chalcopyrite CuInSe2 (space group I-42d, No. 122); PBE; unit cell volume: 407.5 Å³; number of atoms in the cell: 16
MnFeNi2 (space group Pmm2, No. 25); MACE-MPA-0 (machine-learned potential); volume of the conventional unit cell: 139.4 Å³; number of formula units Z: 3
YZrNb2Ge2 (space group P4mm, No. 99); r2SCAN; unit-cell volume (Z = 1): 119.5 Å³; volume per atom: 19.91 Å³
WMoN2 (space group P6_3/mmc, No. 194); PBEsol; volume of the conventional unit cell: 79.35 Å³; number of formula units Z: 2
ZrW2TaC4 (space group C2/m, No. 12); MACE-MPA-0 (machine-learned potential); unit cell volume (16 atoms): 180.1 Å³
Ce2LiCuO2S2 (space group P2_1/m, No. 11); PBEsol; unit-cell volume: 250.1 Å³; number of formula units Z: 2
CsRbK2OI2 (space group I4mm, No. 107); LDA; unit-cell volume: 486.1 Å³; number of formula units Z: 2
Al4GeO8 (space group C2/m); rigid-ion Morse (force field); cell volume V (Z = 2): 248.9 Å³
CsPbGeO3F (space group P-6m2, No. 187); WC; unit cell volume (7 atoms): 145.3 Å³
Ag2In2SnSb (space group P-4m2, No. 115); PBEsol; volume of the unit cell (6 atoms): 146.6 Å³; volume per atom: 24.44 Å³
CdInSbTe (space group R3m, No. 160); r2SCAN; unit cell volume (hexagonal axes): 423.5 Å³; number of formula units Z: 3; volume per atom: 35.29 Å³
VTiTaB3 (space group Imm2, No. 44); r2SCAN; unit-cell volume: 133.8 Å³; number of atoms in the cell: 12
TaPd (space group P4/mmm, No. 123); BEEF-vdW; cell volume: 33.13 Å³; number of formula units Z: 1
AgAl (space group R-3m, No. 166); PET-OMAD-S (machine-learned potential); unit cell volume (hexagonal axes): 96.68 Å³; number of atoms in the cell: 6; volume per atom: 16.11 Å³
BeB10CAs2 (space group Cm, No. 8); r2SCAN+rVV10; unit cell volume: 258.4 Å³; number of atoms in the cell: 28; volume per atom: 9.230 Å³
CdHg3ZnS5 (space group R3m, No. 160); AM05; volume of the conventional unit cell (hexagonal axes): 728.7 Å³; number of formula units Z: 3